First-principles data

Q: What does DFT-r2SCAN give for Ga2AlB2As5 (space group Cm) (+0.5% biaxial strain in the (010) plane)?
A: The calculated electronic band gap is 0.77 eV.

Q: What does DFT-HSE06 give for PbTe2 (space group Pa-3) (remark: without spin-orbit coupling)?
A: The calculated electronic band gap is 0.65 eV.

Task: estimate the DFT-r2SCAN result for natrochalcite (Cu₂NaH₃S₂O₁₀).
Answer: calculated electronic band gap 1.51 eV

Task: estimate the DFT-HSE06 result for GaScO₃ (space group Pna2₁, no. 33).
Answer: calculated electronic band gap 5.37 eV

Task: estimate the QSGW result for ZnHg₂S₃ (space group Cmc2₁, no. 36).
Answer: calculated electronic band gap 1.73 eV

Task: estimate the DFT-r2SCAN result for Ga₃Na₄Ge₃O₁₂Br sodalite.
Answer: calculated electronic band gap 4.07 eV

Q: What does DFT-HSE06 give for FePd14Zn (space group Amm2)?
A: The calculated electronic band gap is 0.00 eV.

Q: What does DFT-PBEsol give for AlGaB₂P₄ (space group P3m1, no. 156) (remark: doubtful: the gap is so narrow that the bands may be crossed or inverted)?
A: The calculated electronic band gap is 0.12 eV.

Task: estimate the DFT-HSE06 result for USr₃NaO₆ (space group R3̄c, no. 167).
Answer: calculated electronic band gap 4.05 eV

Q: What does DFT-HSE06 give for a (100) slab of MnFe₂GeN (space group I4/mcm, no. 140) (5.1 Å thick film) (remark: not the ground state)?
A: The calculated electronic band gap is 0.00 eV.

Task: estimate the r²SCAN+rVV10 result for SbBO3 (space group P21/c).
Answer: calculated electronic band gap 3.56 eV

Task: estimate the DFT-r2SCAN result for antifluorite Ag₂Te (space group Fm3̄m, no. 225) (remark: without spin-orbit coupling).
Answer: calculated electronic band gap 0.00 eV
In the lab, Ag2Te (P21/c) shows a band gap of 0.06 eV.

Q: What does optB88-vdW give for ZnMg₂SSeTe (space group C2, no. 5)?
A: The calculated electronic band gap is 1.68 eV.

Task: estimate the r²SCAN+SOC result for BaYAg4 (space group C2/m).
Answer: calculated electronic band gap 0.00 eV

Q: What does DFT-r2SCAN give for Ge₂SeTe (space group Cm, no. 8) ((001)-plane biaxial strain: -1.5%)?
A: The calculated electronic band gap is 0.51 eV.

Task: estimate the GW (G₀W₀@PBE) result for zinc blende BP.
Answer: calculated electronic band gap 1.99 eV
Measurements on BP (F-43m) find a band gap of 2.0 eV (adamantine, 300 K).